First-principles data

We ran vdW-DF3-opt2 on Au3Cu2 in Fmmm and found that its volume of the unit cell (Z = 4) is 302.6 Å³ and its volume per atom is 15.13 Å³. When KLiTe in Pnma, No. 62 is calculated with CAM-B3LYP, the volume of the unit cell is 353.4 Å³ and the number of formula units Z is 4.